formula	space group	functional	result
ZrSiC2	R3m	GGA-PBEsol	cell volume (hexagonal axes, Z = 3) 165.8 Å³; volume per atom 13.81 Å³
Hf4PtSi5	P2_1/m	r²SCAN	cell volume 1324 Å³; number of atoms in the cell 80; volume per atom 16.55 Å³
LiMn2CuN	P4/mmm	GGA-PBE	cell volume 55.65 Å³; number of atoms in the cell 5
Al3HfRh8	P3m1	GGA-PBEsol	cell volume (Z = 1) 181.2 Å³
RbCuCrTe2S	P2_1/m	r²SCAN+rVV10	cell volume (12 atoms) 308.0 Å³
V2N (divanadium nitride)	I4_1/amd	PET-MAD-S 1.6 (machine-learned potential)	cell volume 126.3 Å³; number of atoms in the cell 12
Mn4CuGaC2	P-6m2	r²SCAN	cell volume (8 atoms) 89.12 Å³
Ba5Bi3Br	P6_3/mcm	GGA-PBE	cell volume (18 atoms) 747.0 Å³
PbCaTi2O6	P4/mmm	SevenNet-l3i5 (machine-learned potential)	cell volume (10 atoms) 121.1 Å³; volume per atom 12.11 Å³
ZrCo7Si8	Pmmm	GGA-PBEsol	cell volume (16 atoms) 184.0 Å³
hexagonal germanium(IV) oxide	-	GGA-PBEsol	cell volume (Z = 3) 122.8 Å³
KRbAu2	Fm-3m	LDA	cell volume (16 atoms) 446.0 Å³